Sr₃SnTe₄ (Pmm2) / PET-OMAD-S (machine-learned potential) / unit cell volume (Z = 1) 280.0 Å³
C₆H₁₁NO₂ (Pna2₁) / r²SCAN+D3(BJ) / unit cell volume (Z = 4) 611.9 Å³
BeHg₃SeTe₃ (Amm2) / PBEsol / conventional cell volume (16 atoms) 475.9 Å³ / volume per atom 29.74 Å³
ZrMoN (P4/nmm) / r2SCAN / unit cell volume 80.76 Å³ / number of atoms in the cell 6